Computed values

r2SCAN+rVV10 predicts that Ca₂LaS₆U (R3) has a formation energy of -2.1 eV atom⁻¹.
r2SCAN gives Au₆Ca₃CuGe₄ (Imm2) an elastic tensor component C11 of 147 GPa, an elastic tensor component C12 of 62.3 GPa, an elastic tensor component C13 of 83.3 GPa, an elastic tensor component C22 of 108 GPa, an elastic tensor component C23 of 69.1 GPa and an elastic tensor component C33 of 105 GPa.
r2SCAN gives Mg₃Pt₄Sc (Pmma) an interband contribution to ε2 at 3 eV of 8.6 and an interband contribution to ε2 at 5 eV of 7.0.
rMS-RPBEl gives AlNbTiW (I4/mmm) a formation energy of -0.2 eV atom⁻¹.
r2SCAN predicts that As₃NSe₄Y₈ (R3̄m) has a Vzz(As) of -1.70 ×10²¹ V/m², an arsenic electric field gradient (EFG) asymmetry parameter of 0.63, an absolute value of eQV_zz/h at the arsenic nucleus of 12.8 MHz, a position of the highest-frequency peak in the arsenic NQR spectrum of 6.82 MHz, a Vzz(N) of 0.44 ×10²¹ V/m² and a nitrogen electric field gradient (EFG) asymmetry parameter of 0.00.
r2SCAN+rVV10 gives monolayer GaTe on NbS2 a work of separation without relaxation of 0.292 J/m2, a height of the monolayer above the substrate surface of 3.39 Å, a WF of the contact of 6.29 eV and a change in vacuum level upon adsorption of the 2D material of -1.07 eV.
r2SCAN predicts that Ru₃W (P6̄m2) has an average linear CTE at 100 K of 4.6 ppm/°C, an average linear CTE at 200 K of 6.4 ppm/°C, an average linear CTE at 300 K of 6.9 ppm/°C, an average linear CTE at 400 K of 7.1 ppm/°C, an average linear CTE at 500 K of 7.2 ppm/°C and an average linear CTE at 700 K of 7.4 ppm/°C.
r2SCAN+rVV10 gives fcc Pb(111) deposited on tetragonal Pr₂O₂Te(101) a smallest cross-interface atomic separation of 3.04 Å and a dipole-induced potential shift at the interface of 1.60 eV.
r2SCAN gives MoCrFe4 (F-43m) a μ_0M_s of 1.81 T and a spin polarization ratio at the Fermi level of 6 %.
r2SCAN gives BGe₂Hf₆ (P6̄2m) a boron 2p occupation number per atom of 2.6 and an occupied B 2p band centre relative to EF of -2.45 eV.
HSE06 gives F₄LiSnTl (P2₁/m) a calculated minimum direct band gap of 3.85 eV, a calculated energy gap including spin-orbit interaction of 3.70 eV and a calculated minimum vertical band gap in the presence of SOC of 3.83 eV.
r2SCAN predicts that the (10-10) surface of α-Ta2C (P-3m1) (ending in Ta over C) has a γ_surf of 3.9 J/m2.